Simulation summary

crystal, space group, system, experiment, functional, remark, result
2H-copper(I) aluminate, -, "substitutional Pt impurity at the Cu site, 1-in-8 replacement", -, r2SCAN+rVV10, -, net magnetic moment of the simulation cell (spin only) 0.996 μ_B; largest local spin magnetic moment μ_spin 0.219 μ_B
Ni4CaS6O2, R-3m, -, -, GGA-PBEsol, -, formation energy per atom -0.58 eV atom⁻¹
C8H5FeNO2S, P-1, -, -, r2SCAN+rVV10 shifted to the HSE06 gap, -, direct optical absorption onset E_onset at 1 μm⁻¹ 4.10 eV; calculated onset–gap separation (E_onset − E_gap) 0.07 eV; direct optical absorption onset E_onset at 10 μm⁻¹ 4.75 eV; direct absorption coefficient at 589 nm 0.00 per μm; η_max of an ideal 0.5 μm thick solar cell (direct transitions only) 0.0 %
Ni2ZrSc3, Pmc2_1, -, -, r²SCAN, -, C11 134 GPa; C12 73.2 GPa; C13 63.4 GPa; C22 142 GPa; C23 73.7 GPa; C33 120 GPa
strontium aluminate, C2, "(001) surface plane, top layer O, then Al, from the bulk band edges", -, r²SCAN, -, surface electron affinity (EA) 2.73 eV
InLuO3, P6_3cm, -, density 8.3 g/cm³, r2SCANh, -, calculated direct gap Eg^dir 3.31 eV; calculated Eg (with SOC) 3.13 eV; density 8.34 g/cm3; formation energy ΔEcp relative to the most competing phases 30 meV/atom
Mo3WS6Te2, P3m1, +2.4% biaxial (0001) strain at constant perpendicular cell length, -, LDA, doubtful: the gap is so narrow that the bands may be crossed or inverted, calculated E_gap 0.11 eV
ordered Ga0.25Al0.75Sb, P-43m, substitutional Co impurity at the Al site, -, "the study of a defect (r2SCAN+rVV10, against HSE06's band edges)", -, "formation energy of the defect with the Fermi level at mid-gap, under growth conditions that favour it 1.76 eV"
TlGaSe2, I4/mcm, holes, -, r2SCAN + SOC, "The undoped crystal's own electrons and holes change the coefficient by 10 μV/K or more up to 10¹⁸ per cm³ at 600 K and up to 10¹⁹ at 900 K, and the second set's often at heavier doping and lower temperature too. Those values hang on the gap, and on giving electrons and holes the same relaxation time. r2SCAN usually makes a gap too narrow. HSE06 gives these bands a gap of 0.73 eV", thermopower at 300 K for a doping level of 1e+18 cm⁻³ 492 μV K⁻¹; thermopower at 300 K for a doping level of 1e+19 cm⁻³ 295 μV K⁻¹; thermopower at 300 K for a doping level of 1e+20 cm⁻³ 113 μV K⁻¹; thermopower at 300 K for a doping level of 1e+21 cm⁻³ 23 μV K⁻¹
PuCu2LaO2Te2, P4mm, -, -, r²SCAN, -, mh (∥ ab) 0.68 mₑ; c-axis hole effective mass 3.9 mₑ
MgZr3As4, Cmmm, -, -, r²SCAN, -, average interband ε₂ between 800 and 2500 nm 11
RhRu3La8, Cm, -, -, r²SCAN, -, average Bader charge of La 0.89 e; average Bader charge of Ru -1.78 e; average Bader charge of Rh -1.80 e
Pt5PdZr2, Pbam, -, -, r²SCAN, -, ρλ figure of merit along the worst transport axis 59.2 ×10⁻¹⁶ Ω m²
inverse spinel zinc orthostannate, Imma, hole transport, -, HSE06 + SOC, -, thermopower at 300 K for a doping level of 1e+18 cm⁻³ 733 μV K⁻¹; thermopower at 300 K for a doping level of 1e+19 cm⁻³ 534 μV K⁻¹; thermopower at 300 K for a doping level of 1e+20 cm⁻³ 337 μV K⁻¹; thermopower at 300 K for a doping level of 1e+21 cm⁻³ 140 μV K⁻¹
D019 SnFe3, -, (0001) in-plane biaxial strain of +2.4%, -, r²SCAN, -, lowest optical-branch frequency at the BZ center (negative for an imaginary mode) 83.69 1/cm
Ca2Mg12Mn4Rh9Pd8, P-3m1, (0001) surface, -, r²SCAN, -, surface energy per unit area 0.25 J m-2
AgNiCrF6, P-31c, -, -, r2SCAN+U, -, zz component of the Ag electric-field-gradient tensor in its principal axis system -2.30 ×10²¹ V/m²; electric field gradient asymmetry η at the silver nucleus 0.00; zz component of the Ni electric-field-gradient tensor in its principal axis system 0.59 ×10²¹ V/m²; electric field gradient asymmetry η at the nickel nucleus 0.00; Ni NQCC (absolute value) 2.31 MHz; maximum nickel nuclear quadrupole resonance (NQR) frequency 1.16 MHz
Tl2HgSiTe4, I-42m, "neutral Si vacancy, 32-atom cell, from the pure elements", -, HSE06, doubtful: it includes the strain energy of another functional's geometry, defect formation energy 2.02 eV
CoSrGe3, I4mm, -, -, r²SCAN, -, density of electronic states at εF 0.38 per eV per atom
Zn2Pd8Nb, C2/m, -, -, r²SCAN, -, ε2 at 3 eV excluding the intraband (Drude) term 16; ε2 at 5 eV excluding the intraband (Drude) term 5.8
TiMn2Sb, Fm-3m, -, -, r²SCAN, -, plasma frequency 2.89 eV; square root of the mean-square Fermi velocity 4.07 ×10⁵ m/s; interconnect figure of merit ρλ 26.1 ×10⁻¹⁶ Ω m²; current spin polarisation P 31 %
Co2Sc2Si, Immm, -, -, r²SCAN, -, shear modulus G 56.1 GPa; Young's modulus 146 GPa; Poisson ratio 0.30; density 5.13 g/cm3; bulk modulus under hydrostatic loading 121 GPa; universal elastic anisotropy (AU) 0.70
K3B6O10Br, R3m, -, -, r²SCAN, -, low-frequency dielectric constant 5.1
TiScMgS4, Imma, -, -, r²SCAN, -, "volume dependence of the magnetic moment, ∂ln m/∂ln V 0.28; bulk modulus under hydrostatic loading 76.9 GPa"